DFT results

1. ZnCuCoTi (space group F4̄3m): r²SCAN M_tot 0.00 μB per formula unit
2. Al₃Tb₅ (space group P6₃/mcm): GGA-PBEsol (remark: 4f moments left out) M_tot 0.00 μB per formula unit